DFT results

With r2SCAN+U, we obtain for monoclinic Ag2Ni3F8 in C2/m (temperature: 300 K) a κ_lat of 1.9 W/(m K), a monoisotopic lattice thermal conductivity of 1.9 W/(m K), a lattice thermal conductivity κL for 100 nm grains of 1.6 W/(m K), a lattice component of thermal diffusivity of 0.72 mm²/s, an isochoric heat capacity per unit volume of 2.65 MJ/(m³ K) and a heat-capacity-weighted anharmonic phonon linewidth as a percentage of frequency of 3.8. With PBEsol, we obtain for rhombohedral Ta2Nb2C3 in R3m (superlattice with 4/4 periodicity) a density of states N(E) averaged over approximately EF ± 0.4 eV of 0.298 states/eV per atom. With r2SCAN, we obtain for monoclinic CaTi2WO8 in C2/m a position of the strongest infrared absorption band of 181 1/cm, an integrated intensity of the strongest infrared absorption band of 3809 km/mol, an IR intensity summed over all modes of 24170 km/mol and a highest LO frequency of the IR-active modes of 854 1/cm. Calculations on hexagonal Zr2W3N5 in P-6m2 with PBEsol yield a density of states N(E) averaged over approximately EF ± 0.2 eV of 0.297 states/eV per atom, a Voigt–Reuss–Hill shear modulus of 184.5 GPa, an aggregate Young's modulus Y (VRH) of 465.7 GPa, an elastic tensor component C11 of 587.8 GPa, an elastic tensor component C12 of 192.3 GPa and an elastic tensor component C13 of 184.1 GPa. Calculations on B20 CoSi in P213 with r2SCAN-L yield an E_form of -0.44 eV per atom. Measurements on it find a formation enthalpy of -100.3 kJ/mol. With r2SCAN+rVV10, we obtain for AuSn3Te4 in R3m a DOS at the Fermi level (SOC included) of 0.37 per eV per atom. Calculations on orthorhombic La3Pt4Zn4 in Immm with r2SCAN yield a shear modulus μ of 24.9 GPa, a modulus of elasticity of 69.1 GPa, a Poisson ratio of 0.39, a crystallographic density Dx of 10.8 g/cc, a hydrostatic bulk modulus of 101 GPa and a universal anisotropy index A^U of 2.1. Calculations on 47.1In2O3·44.1GeO2·8.8SnO2 glass with r2SCAN+rVV10 (remark: a learned potential made the glass) yield a mass density ρm of 6.16 g/cc. With r2SCAN+rVV10, we obtain for monoclinic Cd2NiTeO6 (010) in P21/c a semilocal ionisation potential IP = E_vac − EV of 7.13 eV and a surface EA (semi-local DFT) of 5.67 eV. With r2SCAN, we obtain for trigonal ZnPtF6 in P-31c a formation energy relative to the convex hull of 5 meV per atom, an atomisation energy per atom of 3.50 eV per atom, a crystallographic density Dx of 6.41 g/cc and an E_form (SOC) of -1.971 eV per atom. In the lab, ZnPtF6 (LiSbF6 type, R-3) shows a density of 6.31 g/cm³ (powder). With r2SCAN, we obtain for CoNi15Ge4 in P4/mmm a Co 3d electron count per atom (filled states) of 7.6, a normalized first moment of the occupied Co 3d projected density of states about EF of -3.05 eV, a Ni 3d electron count per atom (filled states) of 8.9, a normalized first moment of the occupied Ni 3d projected density of states about EF of -2.14 eV, a Ge 4s electron count per atom (filled states) of 1.5 and a normalized first moment of the occupied Ge 4s projected density of states about EF of -9.88 eV. Calculations on Ba2CuO2F2 in I4/mmm (at 300 K) with r2SCAN yield a median speed of the phonons responsible for heat conduction along the easiest heat-flow direction of 2.0 km/s and a median relaxation time of heat-carrying phonons along the highest-κ direction of 3.5 ps. Calculations on C20H15NS in P21 with r2SCAN+rVV10 yield a DOS effective mass md* of the conduction band of 6.9 mₑ, a conduction band effective density of states Nc at 300 K of 4.5e+20 per cm³, an energy separation to the next conduction band of 0.00 eV, an effective mass of a hole (m*h) of 8.0 mₑ, a DOS effective mass m*_DOS (holes) of 6.5 mₑ and an effective density of states for holes at T = 300 K of 4.2e+20 per cm³. Calculations on monoclinic Sc2(SeO3)2(SeO4) in P21/c (temperature: 300 K) with r2SCAN yield a κ_lat of 0.93 W/(m K), a monoisotopic lattice thermal conductivity of 0.93 W/(m K), a lattice component of thermal diffusivity of 0.45 mm²/s and an isochoric heat capacity per unit volume of 2.07 MJ/(m³ K). With HSE06, we obtain for orthorhombic CsSmSiS4 in P212121 (remark: 4f levels left out) a calculated band gap Eg of 3.89 eV. Calculations on monoclinic ZrNbO4 in P21/c with r2SCAN yield a crystallographic density Dx of 5.52 g/cc. With r2SCAN, we obtain for triclinic Mg4Cd2TeSe5 in P1 a calculated Eg (direct) of 2.248 eV. With r2SCAN+U+rVV10, we obtain for Mn3IBr7 in Cm a total spin moment (SOC included) of 13.03 μB per formula unit. Calculations on orthorhombic Zr2Ta2CoIrSi4 in C222 with r2SCAN yield a density of states N(E) averaged over approximately EF ± 0.2 eV of 0.740 states/eV per atom, a spin polarisation near the Fermi level of 2.62 % and a largest atomic spin magnetic moment of 1.435 Bohr magnetons. With r2SCAN+rVV10, we obtain for 66.7HfO2·9.3Ta2O5·18.6ZrO2·5.5PbO glass (remark: a learned potential made the glass; this method failed its lab check; its conductivities tend to be low) a vibrational thermal conductivity at 100 K in the Allen–Feldman model of 0.379 W/(m K), a vibrational thermal conductivity at 150 K in the Allen–Feldman model of 0.522 W/(m K), a vibrational thermal conductivity at 200 K in the Allen–Feldman model of 0.633 W/(m K), a vibrational thermal conductivity at 250 K in the Allen–Feldman model of 0.715 W/(m K), a vibrational thermal conductivity at 400 K in the Allen–Feldman model of 0.849 W/(m K) and a vibrational thermal conductivity at 500 K in the Allen–Feldman model of 0.891 W/(m K). With r2SCAN+rVV10, we obtain for 79.5HfO2·20.5Nb2O5 glass (remark: a learned potential made the glass) a mass density ρm of 7.42 g/cc. Calculations on tetragonal CaTi2Rh3 in P4/mmm with r2SCAN yield an average volume per atom of 16.6 Å³/atom. With r2SCAN, we obtain for monoclinic Rh4PdPt8 in C2/m an average Bader charge of Rh of 0.26 e, an average Bader charge of Pd of 0.09 e and an average Bader charge of Pt of -0.14 e. With r2SCAN+rVV10, we obtain for the (111) surface of Sr3InO in Pm-3m (ending in half a plane of O over Sr3In) an isotropic surface stress f (tensile positive) of -0.5 N/m.